DFT results

We ran r²SCAN on BaZn3In2O7 (space group P63mc) and found that its ⟨q_Bader⟩(Ba) is 1.62 e, its ⟨q_Bader⟩(Zn) is 1.25 e, its ⟨q_Bader⟩(In) is 1.90 e and its ⟨q_Bader⟩(O) is -1.31 e.
When In₄ZnAg₃Ba₂ (space group P4̄m2) is calculated with r²SCAN, the ρ × λ (worst axis) is 37.6 ×10⁻¹⁶ Ω m².